Simulation summary

crystal & symmetry & theory & minimum vertical QP gap in eigenvalue-only self-consistent GW with fixed W (evGW0) [eV] & expt. \\
\hline
Bi$_2$Te$_3$ & R$\bar{3}$m, rhombohedral & evGW0 from r2SCAN & 1.45 & smallest direct gap 0.18 eV \\